- monoclinic O5 Sc2 Sr2 (C2/m): r2SCAN single-crystal elastic constant C44 67.9 GPa, single-crystal elastic constant C55 18.8 GPa, single-crystal elastic constant C66 85.8 GPa, single-crystal elastic constant C15 -20.7 GPa, single-crystal elastic constant C25 -19.0 GPa, single-crystal elastic constant C35 -22.4 GPa
- orthorhombic Ca2 Sr1 Zn2 (Cmmm): r2SCAN single-crystal elastic constant C11 47.1 GPa, single-crystal elastic constant C12 18.4 GPa, single-crystal elastic constant C13 22.3 GPa, single-crystal elastic constant C22 33.0 GPa, single-crystal elastic constant C23 18.6 GPa, single-crystal elastic constant C33 33.8 GPa
- Rb2Pb4O7 (P-1): r2SCAN single-crystal elastic constant C45 -0.2 GPa, single-crystal elastic constant C46 -0.1 GPa, single-crystal elastic constant C56 -3.2 GPa
- monoclinic Ba4 Rh1 Se1 (C2/m): r²SCAN+rVV10 single-crystal elastic constant C44 10.3 GPa, single-crystal elastic constant C55 5.3 GPa, single-crystal elastic constant C66 2.8 GPa, single-crystal elastic constant C15 -0.2 GPa, single-crystal elastic constant C25 0.4 GPa, single-crystal elastic constant C35 -4.6 GPa
- tetragonal Co8 Mn4 Sm1 (I4/mmm): r2SCAN single-crystal elastic constant C11 240 GPa, single-crystal elastic constant C12 75.0 GPa, single-crystal elastic constant C13 87.5 GPa, single-crystal elastic constant C33 171 GPa, single-crystal elastic constant C44 68.4 GPa, single-crystal elastic constant C66 48.2 GPa
- tetragonal Ag1 Ni4 Zn5 (P4/mmm): r2SCAN single-crystal elastic constant C11 228 GPa, single-crystal elastic constant C12 89.5 GPa, single-crystal elastic constant C13 137 GPa, single-crystal elastic constant C33 165 GPa, single-crystal elastic constant C44 84.2 GPa, single-crystal elastic constant C66 66.0 GPa
- tetragonal Ba1 Cu5 La4 O12 (P4/m): r2SCAN single-crystal elastic constant C16 -13.0 GPa
- orthorhombic Cu3 Ni1 (Pmmm): r2SCAN single-crystal elastic constant C11 278 GPa, single-crystal elastic constant C12 165 GPa, single-crystal elastic constant C13 97.2 GPa, single-crystal elastic constant C22 220 GPa, single-crystal elastic constant C23 159 GPa, single-crystal elastic constant C33 281 GPa
- FeSnF6 (P-1): r²SCAN+U single-crystal elastic constant C44 40.3 GPa, single-crystal elastic constant C55 26.3 GPa, single-crystal elastic constant C66 16.4 GPa, single-crystal elastic constant C14 -17.2 GPa, single-crystal elastic constant C15 3.1 GPa, single-crystal elastic constant C16 2.5 GPa
- monoclinic CH2HgN5 (P21/c): r²SCAN+rVV10 single-crystal elastic constant C11 55.7 GPa, single-crystal elastic constant C12 33.7 GPa, single-crystal elastic constant C13 33.1 GPa, single-crystal elastic constant C22 53.1 GPa, single-crystal elastic constant C23 22.1 GPa, single-crystal elastic constant C33 31.6 GPa
- rhombohedral tungsten ditelluride (WTe2) (R3m): r²SCAN+rVV10 and r²SCAN single-crystal elastic constant C11 139 GPa, single-crystal elastic constant C12 27.3 GPa, single-crystal elastic constant C13 13.2 GPa, single-crystal elastic constant C33 38.4 GPa, single-crystal elastic constant C44 14.5 GPa, single-crystal elastic constant C14 3.3 GPa
- triclinic Co1 Ni1 O3 (P-1): r²SCAN+U single-crystal elastic constant C11 371 GPa, single-crystal elastic constant C12 139 GPa, single-crystal elastic constant C13 137 GPa, single-crystal elastic constant C22 361 GPa, single-crystal elastic constant C23 139 GPa, single-crystal elastic constant C33 308 GPa